## C$_{18}$H$_{26}$N$_2$O$_{20}$Yb$_2$ (P-1)
r2SCAN+rVV10 results
bulk over shear modulus: 2.13
longitudinal sound speed: 3.48 km/s
transverse sound speed: 1.87 km/s
mean sound speed: 2.09 km/s
Debye temperature: 292 K
minimum lattice thermal conductivity: 0.89 W/(m K)

## Ba$_2$Ga$_7$Ge (P-4m2)
DFT (r2SCAN) results
remark: metallic, and in good metals electrons carry most of the heat
bulk over shear modulus: 1.54
longitudinal sound speed: 4.06 km/s
transverse sound speed: 2.39 km/s
mean sound speed: 2.65 km/s
Debye temperature: 280 K
minimum lattice thermal conductivity: 0.62 W/(m K)

## Ca$_2$FeAsO$_6$ (P4mm)
r2SCAN+U results
bulk over shear modulus: 1.98
longitudinal sound speed: 6.30 km/s
transverse sound speed: 3.46 km/s
mean sound speed: 3.85 km/s
Debye temperature: 501 K
minimum lattice thermal conductivity: 1.4 W/(m K)

## PdCr2Te6 (P-31m)
r2SCAN+rVV10 results
remark: metallic, and in good metals electrons carry most of the heat
bulk over shear modulus: 3.16
longitudinal sound speed: 2.80 km/s
transverse sound speed: 1.32 km/s
mean sound speed: 1.49 km/s
Debye temperature: 150 K
minimum lattice thermal conductivity: 0.35 W/(m K)

## LaZrNi$_2$As$_2$ (P-3m1)
DFT (r2SCAN) results
remark: metallic, and in good metals electrons carry most of the heat
bulk over shear modulus: 2.15
longitudinal sound speed: 5.26 km/s
transverse sound speed: 2.82 km/s
mean sound speed: 3.15 km/s
Debye temperature: 356 K
minimum lattice thermal conductivity: 0.88 W/(m K)

## LaCo12B6 (R-3m)
DFT (r2SCAN) results
remark: metallic, and in good metals electrons carry most of the heat
bulk over shear modulus: 1.73
longitudinal sound speed: 6.82 km/s
transverse sound speed: 3.90 km/s
mean sound speed: 4.33 km/s
Debye temperature: 599 K
minimum lattice thermal conductivity: 1.8 W/(m K)

## Gd$_4$RuCd (F-43m)
DFT (r2SCAN) results
remark: metallic, and in good metals electrons carry most of the heat
bulk over shear modulus: 2.28
longitudinal sound speed: 3.22 km/s
transverse sound speed: 1.69 km/s
mean sound speed: 1.89 km/s
Debye temperature: 188 K
minimum lattice thermal conductivity: 0.41 W/(m K)

## Pb$_2$(SO$_4$)F$_2$ (C2/c)
DFT (r2SCAN) results
bulk over shear modulus: 3.73
longitudinal sound speed: 3.75 km/s
transverse sound speed: 1.67 km/s
mean sound speed: 1.88 km/s
Debye temperature: 230 K
minimum lattice thermal conductivity: 0.66 W/(m K)

## CuAlSnS$_4$ (Imma)
DFT (r2SCAN) results
bulk over shear modulus: 1.96
longitudinal sound speed: 5.90 km/s
transverse sound speed: 3.25 km/s
mean sound speed: 3.62 km/s
Debye temperature: 404 K
minimum lattice thermal conductivity: 0.97 W/(m K)

## KSb (P21/c)
r2SCAN+rVV10 results
bulk over shear modulus: 2.22
longitudinal sound speed: 2.84 km/s
transverse sound speed: 1.50 km/s
mean sound speed: 1.68 km/s
Debye temperature: 150 K
minimum lattice thermal conductivity: 0.29 W/(m K)

## BaAlRuO$_6$ (P312)
DFT (r2SCAN) results
bulk over shear modulus: 2.49
longitudinal sound speed: 5.44 km/s
transverse sound speed: 2.78 km/s
mean sound speed: 3.12 km/s
Debye temperature: 385 K
minimum lattice thermal conductivity: 1.1 W/(m K)

## Ba$_3$Au$_4$In$_7$ (C2/m)
DFT (r2SCAN) results
remark: metallic, and in good metals electrons carry most of the heat
bulk over shear modulus: 3.21
longitudinal sound speed: 2.86 km/s
transverse sound speed: 1.34 km/s
mean sound speed: 1.51 km/s
Debye temperature: 150 K
minimum lattice thermal conductivity: 0.35 W/(m K)

## LaY$_2$Mg (P4/mmm)
DFT (r2SCAN) results
remark: metallic, and in good metals electrons carry most of the heat
bulk over shear modulus: 1.76
longitudinal sound speed: 3.75 km/s
transverse sound speed: 2.13 km/s
mean sound speed: 2.37 km/s
Debye temperature: 222 K
minimum lattice thermal conductivity: 0.44 W/(m K)

## Ca$_2$Cr$_2$N$_3$ (C2/m)
DFT (r2SCAN) results
remark: metallic, and in good metals electrons carry most of the heat
bulk over shear modulus: 1.73
longitudinal sound speed: 7.10 km/s
transverse sound speed: 4.06 km/s
mean sound speed: 4.51 km/s
Debye temperature: 567 K
minimum lattice thermal conductivity: 1.5 W/(m K)

## CuSbS (Pmn2$_1$)
DFT (r2SCAN) results
remark: metallic, and in good metals electrons carry most of the heat
bulk over shear modulus: 3.32
longitudinal sound speed: 4.21 km/s
transverse sound speed: 1.95 km/s
mean sound speed: 2.20 km/s
Debye temperature: 243 K
minimum lattice thermal conductivity: 0.62 W/(m K)

## Y$_3$Mg$_3$RhCuAg (P-6)
DFT (r2SCAN) results
remark: metallic, and in good metals electrons carry most of the heat
bulk over shear modulus: 3.17
longitudinal sound speed: 4.23 km/s
transverse sound speed: 1.99 km/s
mean sound speed: 2.24 km/s
Debye temperature: 239 K
minimum lattice thermal conductivity: 0.58 W/(m K)

## Pd$_5$Ga$_3$ (Pbam)
DFT (r2SCAN) results
remark: metallic, and in good metals electrons carry most of the heat
bulk over shear modulus: 3.99
longitudinal sound speed: 4.53 km/s
transverse sound speed: 1.96 km/s
mean sound speed: 2.22 km/s
Debye temperature: 270 K
minimum lattice thermal conductivity: 0.79 W/(m K)

## Ti$_3$ZnIn$_2$ (P4/mmm)
DFT (r2SCAN) results
remark: metallic, and in good metals electrons carry most of the heat
bulk over shear modulus: 1.59
longitudinal sound speed: 5.33 km/s
transverse sound speed: 3.12 km/s
mean sound speed: 3.46 km/s
Debye temperature: 394 K
minimum lattice thermal conductivity: 0.94 W/(m K)

## CaCr$_2$O$_4$ (Pmmn)
r2SCAN+U results
bulk over shear modulus: 2.01
longitudinal sound speed: 7.48 km/s
transverse sound speed: 4.09 km/s
mean sound speed: 4.56 km/s
Debye temperature: 598 K
minimum lattice thermal conductivity: 1.7 W/(m K)

## Ca$_2$GaGe (P2$_1$/m)
DFT (r2SCAN) results
remark: metallic, and in good metals electrons carry most of the heat
bulk over shear modulus: 1.30
longitudinal sound speed: 5.12 km/s
transverse sound speed: 3.15 km/s
mean sound speed: 3.48 km/s
Debye temperature: 352 K
minimum lattice thermal conductivity: 0.74 W/(m K)

## TiSb3(PO4)6 (R3)
r2SCAN+U results
bulk over shear modulus: 1.30
longitudinal sound speed: 5.58 km/s
transverse sound speed: 3.44 km/s
mean sound speed: 3.80 km/s
Debye temperature: 475 K
minimum lattice thermal conductivity: 1.2 W/(m K)

## Ni$_2$PdSb (Pmmn)
DFT (r2SCAN) results
remark: metallic, and in good metals electrons carry most of the heat
bulk over shear modulus: 4.97
longitudinal sound speed: 4.63 km/s
transverse sound speed: 1.84 km/s
mean sound speed: 2.09 km/s
Debye temperature: 259 K
minimum lattice thermal conductivity: 0.80 W/(m K)

## LaRh$_2$B$_2$ (I4/mmm)
DFT (r2SCAN) results
remark: metallic, and in good metals electrons carry most of the heat
bulk over shear modulus: 1.69
longitudinal sound speed: 5.48 km/s
transverse sound speed: 3.15 km/s
mean sound speed: 3.50 km/s
Debye temperature: 420 K
minimum lattice thermal conductivity: 1.1 W/(m K)

## Y$_7$ScO$_{12}$ (C2/c)
DFT (r2SCAN) results
bulk over shear modulus: 2.24
longitudinal sound speed: 7.00 km/s
transverse sound speed: 3.70 km/s
mean sound speed: 4.14 km/s
Debye temperature: 505 K
minimum lattice thermal conductivity: 1.3 W/(m K)

## Ca$_6$TiO$_8$ (Fm-3m)
DFT (r2SCAN) results
bulk over shear modulus: 1.48
longitudinal sound speed: 8.13 km/s
transverse sound speed: 4.85 km/s
mean sound speed: 5.36 km/s
Debye temperature: 664 K
minimum lattice thermal conductivity: 1.7 W/(m K)

## SrZn$_4$ (Cmcm)
DFT (r2SCAN) results
remark: metallic, and in good metals electrons carry most of the heat
bulk over shear modulus: 2.28
longitudinal sound speed: 3.90 km/s
transverse sound speed: 2.05 km/s
mean sound speed: 2.29 km/s
Debye temperature: 251 K
minimum lattice thermal conductivity: 0.60 W/(m K)

## NbRu$_3$Ge$_2$ (P4/mmm)
DFT (r2SCAN) results
remark: metallic, and in good metals electrons carry most of the heat
bulk over shear modulus: 3.25
longitudinal sound speed: 5.71 km/s
transverse sound speed: 2.67 km/s
mean sound speed: 3.01 km/s
Debye temperature: 369 K
minimum lattice thermal conductivity: 1.0 W/(m K)

## Li$_3$Au (Fm-3m)
DFT (r2SCAN) results
remark: metallic, and in good metals electrons carry most of the heat
bulk over shear modulus: 3.60
longitudinal sound speed: 2.91 km/s
transverse sound speed: 1.31 km/s
mean sound speed: 1.48 km/s
Debye temperature: 177 K
minimum lattice thermal conductivity: 0.50 W/(m K)

## BaZn$_2$Al$_5$ (Immm)
DFT (r2SCAN) results
remark: metallic, and in good metals electrons carry most of the heat
bulk over shear modulus: 1.45
longitudinal sound speed: 5.37 km/s
transverse sound speed: 3.22 km/s
mean sound speed: 3.56 km/s
Debye temperature: 391 K
minimum lattice thermal conductivity: 0.89 W/(m K)

## IrAu$_2$Sn$_4$ (C2/m)
DFT (r2SCAN) results
remark: metallic, and in good metals electrons carry most of the heat
bulk over shear modulus: 2.83
longitudinal sound speed: 3.54 km/s
transverse sound speed: 1.73 km/s
mean sound speed: 1.95 km/s
Debye temperature: 205 K
minimum lattice thermal conductivity: 0.49 W/(m K)

## BaIn$_4$Sn$_2$ (P4$_2$/mnm)
DFT (r2SCAN) results
remark: metallic, and in good metals electrons carry most of the heat
bulk over shear modulus: 5.92
longitudinal sound speed: 2.65 km/s
transverse sound speed: 0.98 km/s
mean sound speed: 1.12 km/s
Debye temperature: 107 K
minimum lattice thermal conductivity: 0.26 W/(m K)

## Sr$_6$Si$_2$NF (Fm-3m)
r2SCAN+rVV10 results
bulk over shear modulus: 1.23
longitudinal sound speed: 4.95 km/s
transverse sound speed: 3.09 km/s
mean sound speed: 3.40 km/s
Debye temperature: 341 K
minimum lattice thermal conductivity: 0.70 W/(m K)